trigonal TlBiCdBr6 (space group P-31c) was studied in r2SCAN+rVV10, where its mean Bader basin volume (Tl) equals 32.8 Å³, its mean Bader basin volume (Bi) equals 22.1 Å³, its mean Bader basin volume (Cd) equals 17.1 Å³ and its mean Bader basin volume (Br) equals 39.7 Å³. Within vdW-DF3-opt2, orthorhombic Ti3Mo13 (space group Amm2) is found to have a density of states within about 0.4 eV of the Fermi level of 0.634 states/eV per atom. monoclinic Ba2Cu(BO3)2(100) (space group C2/m) (top layer Ba, then O) was studied in r2SCAN, where its moment within spheres of topmost atoms (Cu) equals 0.63 μB. Within r2SCAN, triclinic Li2Ca9BiNi4Si8O32 (space group P1) is found to have a formation energy of -2.78 eV/atom. Ca2Ni3IrP4 (space group P-4m2) was studied in r2SCAN, where its largest spin moment within a sphere equals 0.49 μB. Rb3Mn2Br2Cl5 (space group I4/mmm) (at 300 K) was studied in r2SCAN+U+rVV10, where its lattice thermal conductivity equals 0.91 W/(m K), its isotopically pure lattice thermal conductivity equals 0.91 W/(m K), its lattice thermal conductivity in 100 nm grains equals 0.81 W/(m K), its lattice thermal diffusivity equals 0.65 mm²/s, its isochoric heat capacity equals 1.41 MJ/(m³ K) and its heat capacity weighted anharmonic linewidth percent of frequency equals 7.9. Within r2SCAN+rVV10, monoclinic Cs2Ag2ThSe4 (space group C2/m) (temp. 300 K) is found to have a lattice thermal conductivity within one 100 nm grain (a) of 0.88 W/(m K), a lattice thermal conductivity within one 100 nm grain (b) of 1.1 W/(m K) and a lattice thermal conductivity within one 100 nm grain (c) of 0.56 W/(m K). Within r2SCAN+rVV10, cubic sodium tetraselenoantimonate is found to have a distance to the next valence band of 0.00 eV. Within HSE06, tetragonal BaTi8O16 (space group I-4) is found to have a calculated band gap of 1.23 eV. The Bi 4f core level of tetragonal BiGaTeCl4 (space group I-4) (reference: bismuth, in space group 166) was studied in r2SCAN, where its binding energy from the valence band top equals 157.24 eV, its binding energy shift equals 0.24 eV, its initial state part of the shift equals -0.47 eV and its screening part of the shift equals 0.71 eV. Within r2SCAN+rVV10, rhombohedral Li2AgScBr6 (space group R3) is found to have a calculated band gap of 2.81 eV. A neutral C interstitial defect (C_i) in trigonal LaAu2AgAl2 (space group P-3m1) (24-atom simulation cell) was studied in HSE06, where its density of states within about 0.4 eV of the Fermi level equals 0.337 states/eV per atom. Within r2SCAN, rhombohedral Zn5SSe4 (space group R3m) (biaxially strained by -1.2% in the (11-20) plane) is found to have an energy relative to the unstrained cell of 2.563 meV/atom and a mean in-plane stress, positive in tension of -1.561 GPa. tetragonal Nb4CoNi (space group I422) was studied in r2SCAN, where its bulk modulus equals 207 GPa. Within r2SCAN, against HSE06's band edges, Cl at the O position (Cl_O) in tetragonal Ba7SrTi8O24 (space group I4mm) (remark: with a trapped carrier that spread in a larger cell) is found to have a defect's donor level, below the conduction-band bottom of 0.00 eV. Ag2MgGeS4 (space group Pc) was studied in HSE06, where its calculated least direct gap equals 2.60 eV, its calculated band gap with spin-orbit coupling equals 2.59 eV, its density equals 4.04 g/cm³ and its energy above competing phases equals -18 meV/atom. Within r2SCAN, MnNiRh4Ga2 (space group P4/mmm) is found to have a nearest neighbours (Ni–Rh) of 2.57 Å, a nearest neighbours (Rh–Ga) of 2.57 Å and a nearest neighbours (Mn–Rh) of 2.61 Å. Zr0.87Sc0.13O0.793N0.762 glass was studied in r2SCAN+rVV10 (remark: a learned potential made the glass), where its density equals 5.29 g/cm³. Within r2SCAN, tetragonal Ti4ZnIn3 (space group P4/mmm) is found to have an elastic constant (C11) of 193 GPa, an elastic constant (C12) of 52.0 GPa, an elastic constant (C13) of 67.5 GPa, an elastic constant (C33) of 168 GPa, an elastic constant (C44) of 86.4 GPa and an elastic constant (C66) of 45.1 GPa. Within r2SCAN, tetragonal Dy2Mn3Si5 (space group P4/mnc) is found to have a formation energy of -0.60 eV/atom. Within r2SCAN, tetragonal Rh4IrIn5 (space group P4/mmm) is found to have a bulk modulus of 177 GPa. Within r2SCAN, hexagonal Ca3InO (space group P6_3/mmc) is found to have a unscreened plasma energy of free electrons of 2.46 eV, a least unscreened plasma energy over polarisations of 1.99 eV, a lowest plasmon of 1.05 eV, a width of clear window above plasmon of 0.00 eV, a sunlight absorbed by an opaque piece of 56 % and a daylight through a 10 nm film of 31 %. tetragonal Cd2SeS (space group P-4m2) (superlattice with 2/2 periodicity) was studied in r2SCAN, where its calculated band gap equals 1.22 eV. V2Rh3Pd3 (space group Pmmm) was studied in r2SCAN, where its states at the Fermi level per eV per atom of its element (V 3d) equals 1.48, its states at the Fermi level per eV per atom of its element (Rh 4d) equals 0.78 and its states at the Fermi level per eV per atom of its element (Pd 4d) equals 0.54. ZrNb2Si2C5 (space group P3m1) was studied in PBEsol (remark: doubtful: the cell is unstable against strain in DFT), where its elastic constant C11 equals 317.7 GPa, its elastic constant C12 equals 106.5 GPa, its elastic constant C13 equals 125.4 GPa, its elastic constant C33 equals 376.0 GPa and its elastic constant C44 equals -46.54 GPa. Within r2SCAN+rVV10 with HSE06 band edges, LaOCl(001)/Sr2PdO3(001) is found to have a valence offset (film less substrate) of -3.64 eV and a conduction offset (film less substrate) of -0.0679 eV. Ni4Pt5Zn (space group P4/mmm) was studied in r2SCAN, where its shear modulus equals 91.6 GPa, its Young's modulus equals 241 GPa, its Poisson ratio equals 0.32, its density equals 15.9 g/cm³, its hydrostatic bulk modulus equals 221 GPa and its universal anisotropy index equals 0.54. Within r2SCAN, orthorhombic PtSbS (space group Pca2_1) is found to have a unscreened plasma energy of free electrons of 2.33 eV, a least unscreened plasma energy over polarisations of 1.67 eV, a lowest plasmon of 18.39 eV, a sunlight absorbed by an opaque piece of 54 %, a daylight through a 10 nm film of 32 % and a width of hyperbolic range of 0.16 eV. P42/mbc PdSe(110) on I-42d CuInSe2(101) was studied in r2SCAN+rVV10, where its work of separation equals 0.421 J/m², its shortest distance across equals 2.32 Å and its interface dipole equals 0.211 eV. triclinic Tl2HgReCl8 (space group P-1) was studied in r2SCAN+rVV10, where its electrons per atom (filled shells, Tl 6s) equals 2.0, its band centre from the valence band top (filled shells, Tl 6s) equals -3.46 eV, its electrons per atom (filled shells, Tl 6p) equals 0.8, its electrons per atom (filled shells, Hg 5d) equals 9.9, its band centre from the valence band top (filled shells, Hg 5d) equals -6.67 eV and its electrons per atom (filled shells, Re 5d) equals 5.0. Within MACE-MPA-0 (machine-learned potential), RbN3 (space group R-3m) is found to have a lowest optical phonon at the zone centre (negative if imaginary) of 123.3 cm⁻¹. cubic TlPt3O4 (space group Fm-3m) was studied in r2SCAN, where its bulk modulus equals 179 GPa.